DFT results

Within DFT (PBEsol), Au₂SSe₃Tl₂ in Amm2, #38 (+1.2% [010] uniaxial strain) (remark: without LO-TO splitting) is found to have a highest zone-center phonon frequency of 304 cm⁻¹.
CLa₂N₂O₂ in P6₃/mmc, #194 was studied in r2SCAN meta-GGA (remark: without LO-TO splitting), where its highest zone-center phonon frequency equals 2189 cm⁻¹.
Within SevenNet-0 (machine-learned potential), Hf₅O₆Zr in P6̄, #174 (remark: without LO-TO splitting) is found to have a highest zone-center phonon frequency of 598 cm⁻¹.
Within DFT (PBEsol), In6NP4As in R3 (+2% biaxial strain in the (0001) plane, other dimensions held) (remark: without LO-TO splitting) is found to have a highest zone-center phonon frequency of 425 cm⁻¹.
Within DFT (PBEsol), Ba₃SSe₂ in P3̄m1, #164 (remark: without LO-TO splitting) is found to have a highest zone-center phonon frequency of 204 cm⁻¹.
Within GAM, KLi₂RbSe₂ in P4mm, #99 (remark: without LO-TO splitting) is found to have a highest zone-center phonon frequency of 330 cm⁻¹.
Within r2SCAN meta-GGA, BaCdO₇P₂ in P1̄, #2 (remark: without LO-TO splitting) is found to have a highest zone-center phonon frequency of 1161 cm⁻¹.
Within DFT (PBEsol), Ge₂MnNiY in I4̄m2, #119 (remark: without LO-TO splitting) is found to have a highest zone-center phonon frequency of 292 cm⁻¹.
Mg2C3 in C2/m (+2.4% uniaxial strain along [001]) was studied in HSE06 hybrid DFT (remark: without LO-TO splitting), where its highest zone-center phonon frequency equals 1743 cm⁻¹.
Within PET-MAD-S 1.6 (machine-learned potential), AgF₆GeTl in F4̄3m, #216 (remark: without LO-TO splitting) is found to have a highest zone-center phonon frequency of 607 cm⁻¹.
Br₃Cu₂IK₆ in C2, #5 (at the lattice parameters of K₆Au₂IBr₃) was studied in PET-MAD-S 1.6 (machine-learned potential) (remark: without LO-TO splitting), where its highest zone-center phonon frequency equals 135 cm⁻¹.
Within SevenNet-l3i5 (machine-learned potential), GeIn₅S₄ in I4/m, #87 (remark: without LO-TO splitting) is found to have a highest zone-center phonon frequency of 190 cm⁻¹.
ordered Cd₀.₅Zn₀.₅Se in Cm, #8 was studied in r²SCAN+rVV10 (remark: without LO-TO splitting), where its highest zone-center phonon frequency equals 218 cm⁻¹.
HfSe₃Sr in P1̄, #2 was studied in r2SCAN meta-GGA (remark: without LO-TO splitting), where its highest zone-center phonon frequency equals 224 cm⁻¹.
Al2Se5 in I4/m (+1% biaxial strain in the (001) plane) was studied in r2SCAN meta-GGA (remark: without LO-TO splitting), where its highest zone-center phonon frequency equals 417 cm⁻¹.
rock-salt MgSe in Fm3̄m, #225 (uniaxial strain ∥ [001]: +3.6%, transverse dimensions constant) was studied in DFT-LDA (remark: without LO-TO splitting), where its highest zone-center phonon frequency equals 200 cm⁻¹.